{"compound": "C₃H₅N₃O₈", "space_group": "Cmc2₁", "method": "DFT-HSE06", "computed min. direct gap [eV]": 5.61, "bandgap calculated with spin–orbit coupling (SOC) [eV]": 5.57}
{"compound": "IrZn₈Ga₂", "space_group": "C2/m", "method": "DFT-r2SCAN", "bare intraband plasma frequency ħω_p [eV]": 4.79, "smallest principal Drude plasma energy ħω_p [eV]": 4.11, "position of the lowest plasmon resonance [eV]": 14.32, "solar energy absorption of an opaque layer [%]": 36, "visible transmittance T_vis at a film thickness of 10 nm [%]": 15, "width of the photon-energy range with hyperbolic dispersion [eV]": 0.00}